DFT results

GaWNb6 (Pm-3, no. 200) by r2SCAN -> plasma frequency 3.42 eV, rms Fermi velocity 3.46 ×10⁵ m/s, resistivity times mean free path 15.4 ×10⁻¹⁶ Ω m²
AlWTi3 (C2/m, no. 12) by r2SCAN -> plasma frequency 2.31 eV, rms Fermi velocity 2.03 ×10⁵ m/s, resistivity times mean free path 20.2 ×10⁻¹⁶ Ω m², lowest plasma frequency 2.07 eV, highest plasma frequency 2.44 eV, resistivity times mean free path along best axis 18.0 ×10⁻¹⁶ Ω m²
ZnPt3Ni4 (Pmma, no. 51) by r2SCAN -> plasma frequency 4.35 eV, rms Fermi velocity 3.59 ×10⁵ m/s, resistivity times mean free path 11.3 ×10⁻¹⁶ Ω m², lowest plasma frequency 4.06 eV, highest plasma frequency 4.51 eV, resistivity times mean free path along best axis 10.0 ×10⁻¹⁶ Ω m²
ZnZrMg (I4mm, no. 107) by r2SCAN -> plasma frequency 4.14 eV, rms Fermi velocity 4.86 ×10⁵ m/s, resistivity times mean free path 15.1 ×10⁻¹⁶ Ω m², lowest plasma frequency 2.26 eV, highest plasma frequency 4.81 eV, resistivity times mean free path along best axis 11.3 ×10⁻¹⁶ Ω m²
ordered Hf0.25Zr0.75 (Pmmn, no. 59) by r2SCAN -> plasma frequency 3.79 eV, rms Fermi velocity 4.30 ×10⁵ m/s, resistivity times mean free path 15.9 ×10⁻¹⁶ Ω m², lowest plasma frequency 3.67 eV, highest plasma frequency 4.01 eV, resistivity times mean free path along best axis 13.0 ×10⁻¹⁶ Ω m²
NiTc3P4 (Pm, no. 6) by r2SCAN -> plasma frequency 2.29 eV, rms Fermi velocity 3.38 ×10⁵ m/s, resistivity times mean free path 34.0 ×10⁻¹⁶ Ω m², lowest plasma frequency 1.52 eV, highest plasma frequency 2.67 eV, resistivity times mean free path along best axis 27.1 ×10⁻¹⁶ Ω m²
Sc6Ge2BiSe3 (C2/m) by r2SCAN -> plasma frequency 2.92 eV, rms Fermi velocity 5.59 ×10⁵ m/s, resistivity times mean free path 33.2 ×10⁻¹⁶ Ω m², lowest plasma frequency 2.59 eV, highest plasma frequency 3.25 eV, resistivity times mean free path along best axis 27.6 ×10⁻¹⁶ Ω m²
Al2Sr2Si (C2/m, no. 12) by r2SCAN -> plasma frequency 2.56 eV, rms Fermi velocity 5.15 ×10⁵ m/s, resistivity times mean free path 39.9 ×10⁻¹⁶ Ω m², lowest plasma frequency 1.04 eV, highest plasma frequency 3.79 eV, resistivity times mean free path along best axis 19.0 ×10⁻¹⁶ Ω m²
AgMg3Ba2 (R-3m, no. 166) by r2SCAN -> plasma frequency 3.27 eV, rms Fermi velocity 3.73 ×10⁵ m/s, resistivity times mean free path 19.1 ×10⁻¹⁶ Ω m², lowest plasma frequency 3.16 eV, highest plasma frequency 3.48 eV, resistivity times mean free path along best axis 16.5 ×10⁻¹⁶ Ω m²
BiBa3 (P21/m, no. 11) by r2SCAN+rVV10 -> plasma frequency 1.20 eV, rms Fermi velocity 3.09 ×10⁵ m/s, resistivity times mean free path 112 ×10⁻¹⁶ Ω m², lowest plasma frequency 0.69 eV, highest plasma frequency 1.68 eV, resistivity times mean free path along best axis 57.3 ×10⁻¹⁶ Ω m²
CuAgSbTe3 (P21/m, no. 11) by r2SCAN+rVV10 -> plasma frequency 3.41 eV, rms Fermi velocity 5.36 ×10⁵ m/s, resistivity times mean free path 24.3 ×10⁻¹⁶ Ω m², lowest plasma frequency 2.71 eV, highest plasma frequency 3.85 eV, resistivity times mean free path along best axis 18.7 ×10⁻¹⁶ Ω m²
CoTi5Sb2 (I4/mcm, no. 140) by r2SCAN -> plasma frequency 2.15 eV, rms Fermi velocity 1.82 ×10⁵ m/s, resistivity times mean free path 21.1 ×10⁻¹⁶ Ω m², lowest plasma frequency 1.89 eV, highest plasma frequency 2.60 eV, resistivity times mean free path along best axis 14.9 ×10⁻¹⁶ Ω m²
Sn2Ga3RhY3 (P-62m, no. 189) by r2SCAN -> plasma frequency 3.04 eV, rms Fermi velocity 4.70 ×10⁵ m/s, resistivity times mean free path 27.5 ×10⁻¹⁶ Ω m², lowest plasma frequency 2.93 eV, highest plasma frequency 3.26 eV, resistivity times mean free path along best axis 22.3 ×10⁻¹⁶ Ω m²
AuPt2 (P-3m1, no. 164) by r2SCAN -> plasma frequency 7.04 eV, rms Fermi velocity 4.97 ×10⁵ m/s, resistivity times mean free path 5.90 ×10⁻¹⁶ Ω m², lowest plasma frequency 6.26 eV, highest plasma frequency 7.40 eV, resistivity times mean free path along best axis 5.20 ×10⁻¹⁶ Ω m²
CuHo2Ge6 (Amm2, no. 38) by r2SCAN -> plasma frequency 3.92 eV, rms Fermi velocity 7.30 ×10⁵ m/s, resistivity times mean free path 25.5 ×10⁻¹⁶ Ω m², lowest plasma frequency 2.93 eV, highest plasma frequency 4.46 eV, resistivity times mean free path along best axis 21.5 ×10⁻¹⁶ Ω m²
In2Rh2Mg7 (Immm, no. 71) by r2SCAN -> plasma frequency 4.90 eV, rms Fermi velocity 7.31 ×10⁵ m/s, resistivity times mean free path 15.8 ×10⁻¹⁶ Ω m², lowest plasma frequency 4.31 eV, highest plasma frequency 5.89 eV, resistivity times mean free path along best axis 11.9 ×10⁻¹⁶ Ω m²
Mn2NaK3Cl9 (P-3m1, no. 164) by r2SCAN+U+rVV10 -> plasma frequency 0.84 eV, rms Fermi velocity 2.32 ×10⁵ m/s, resistivity times mean free path 166 ×10⁻¹⁶ Ω m², lowest plasma frequency 0.50 eV, highest plasma frequency 0.97 eV, resistivity times mean free path along best axis 129 ×10⁻¹⁶ Ω m²
La3AsPO (P21/m) by r2SCAN+rVV10 -> plasma frequency 2.13 eV, rms Fermi velocity 3.57 ×10⁵ m/s, resistivity times mean free path 42.5 ×10⁻¹⁶ Ω m², lowest plasma frequency 1.55 eV, highest plasma frequency 2.39 eV, resistivity times mean free path along best axis 36.6 ×10⁻¹⁶ Ω m²
Au5Ca12N2 (C2/m, no. 12) by r2SCAN -> plasma frequency 2.01 eV, rms Fermi velocity 3.50 ×10⁵ m/s, resistivity times mean free path 44.7 ×10⁻¹⁶ Ω m², lowest plasma frequency 1.54 eV, highest plasma frequency 2.50 eV, resistivity times mean free path along best axis 30.0 ×10⁻¹⁶ Ω m²
Ga4InPd3Sr2 (P-4m2, no. 115) by r2SCAN -> plasma frequency 4.71 eV, rms Fermi velocity 5.67 ×10⁵ m/s, resistivity times mean free path 13.1 ×10⁻¹⁶ Ω m², lowest plasma frequency 3.04 eV, highest plasma frequency 5.35 eV, resistivity times mean free path along best axis 10.2 ×10⁻¹⁶ Ω m²
ZnCu5 (Cmmm, no. 65) by r2SCAN -> plasma frequency 8.83 eV, rms Fermi velocity 11.2 ×10⁵ m/s, resistivity times mean free path 7.21 ×10⁻¹⁶ Ω m², lowest plasma frequency 8.73 eV, highest plasma frequency 9.02 eV, resistivity times mean free path along best axis 6.91 ×10⁻¹⁶ Ω m²
Zn4CuSr2Si3 (P-4m2, no. 115) by r2SCAN -> plasma frequency 4.10 eV, rms Fermi velocity 6.47 ×10⁵ m/s, resistivity times mean free path 19.9 ×10⁻¹⁶ Ω m², lowest plasma frequency 2.89 eV, highest plasma frequency 4.59 eV, resistivity times mean free path along best axis 15.8 ×10⁻¹⁶ Ω m²
AuCa3 (P21/m, no. 11) by r2SCAN -> plasma frequency 3.10 eV, rms Fermi velocity 3.78 ×10⁵ m/s, resistivity times mean free path 21.2 ×10⁻¹⁶ Ω m², lowest plasma frequency 2.82 eV, highest plasma frequency 3.33 eV, resistivity times mean free path along best axis 19.7 ×10⁻¹⁶ Ω m²
ZnPt2Sr (R-3m, no. 166) by r2SCAN -> plasma frequency 3.46 eV, rms Fermi velocity 5.15 ×10⁵ m/s, resistivity times mean free path 21.9 ×10⁻¹⁶ Ω m², lowest plasma frequency 3.16 eV, highest plasma frequency 4.00 eV, resistivity times mean free path along best axis 17.0 ×10⁻¹⁶ Ω m²